DFT-r2SCAN run on Ga2Ba2O5 (Imma) finished: lowest zone-center optical phonon frequency (negative if imaginary) = -194.6 cm^-1